DFT results

Sr2Ca2P2O (I4/mmm, No. 139) | r2SCAN meta-GGA | heat capacity per unit mass at constant volume and 298 K: 0.479 J/(g K)
Hf2Ni3Cu4 (C2/m, No. 12) | r2SCAN meta-GGA | electric field gradient (EFG) V_zz at hafnium nuclei: 5.25 ×10²¹ V/m² | Hf-site field-gradient asymmetry parameter: 0.95 | magnitude of the Hf quadrupole coupling constant: 428 MHz | position of the highest-frequency peak in the hafnium NQR spectrum: 82.9 MHz | electric field gradient (EFG) V_zz at copper nuclei: -3.11 ×10²¹ V/m² | Cu-site field-gradient asymmetry parameter: 0.43